Computed values

Q: What does MACE-MPA-0 (machine-learned potential) give for Ba2ScBiZr2O9 (Cmmm)?
A: The lowest optical-branch frequency at the BZ center (negative for an imaginary mode) is -188.8 1/cm.

Task: estimate the PET-OMat-S (machine-learned potential) result for tetragonal Zn5Ga2S8 (I-4m2, #119).
Answer: formation energy per atom -0.76 eV/atom

Task: estimate the DFT (PBEsol) result for Cu2Ga4Bi (I4/mmm).
Answer: B0 59 GPa

Task: estimate the MACE-MPA-0 (machine-learned potential) result for antiperovskite Er3InN.
Answer: lowest optical-branch frequency at the BZ center (negative for an imaginary mode) 87.63 1/cm